| formula | symmetry | functional | result |
|---|---|---|---|
| Li₂CaLaF₈ | I4̄ | r2SCAN | ΔE_hull 105 meV per atom; atomisation energy per atom 4.87 eV/atom; DOS(E_F) 0.79 per eV per atom; γ_band 22.3 mJ/(mol K²); mass density 3.67 g/cm^3 |
| MgIr₄B₃ | Pmmm | r2SCAN | ΔE_hull 7 meV per atom; atomisation energy per atom 6.49 eV/atom; DOS(E_F) 0.26 per eV per atom; γ_band 4.88 mJ/(mol K²); mass density 14.54 g/cm^3; formation energy with SOC -0.370 eV/atom |
| HgCd₄Po₅ | R3m | r2SCAN+rVV10 | ΔE_hull 7 meV per atom; atomisation energy per atom 2.07 eV/atom; DOS(E_F) 0.005 per eV per atom; γ_band 0.12 mJ/(mol K²); mass density 7.45 g/cm^3; formation energy with SOC -0.178 eV/atom |
| Y3RuCu | Pmmn | r2SCAN | ΔE_hull 78 meV per atom; atomisation energy per atom 4.73 eV/atom; DOS(E_F) 0.89 per eV per atom; γ_band 10.45 mJ/(mol K²); mass density 6.05 g/cm^3 |